Sr2HfSnO6 (P4/m) / MACE-MPA-0 (machine-learned potential) / unit cell volume: 138.2 Å³ / number of atoms in the cell: 10 / volume per atom: 13.82 Å³
AuCu3-type LaSn3 / PET-OMat-S (machine-learned potential) / volume of the unit cell: 111.8 Å³ / number of atoms in the cell: 4
Co2PdPtFe8 (C2/m, #12) / r²SCAN / conventional cell volume (Z = 2): 298.0 Å³
Nb2WPt (Immm, #71) / r²SCAN / volume of the conventional unit cell: 134.5 Å³ / number of atoms in the cell: 8
IrPtAl2 (Cmme, #67) / BEEF-vdW / unit cell volume: 234.5 Å³ / number of atoms in the cell: 16 / volume per atom: 14.66 Å³
Cs2ThF6 (Fm-3m, #225) / r²SCAN / conventional cell volume (36 atoms): 870.1 Å³
Tl2Sr(SeO4)2 (R-3m) / r²SCAN / unit cell volume (hexagonal axes, 39 atoms): 637.7 Å³
Ce2SnPbO6 (R3) / r²SCAN (remark: doubtful: this method may have relaxed the cell to another structure than the given one) / volume of the unit cell (hexagonal axes, 30 atoms): 529.1 Å³ / volume per atom: 17.64 Å³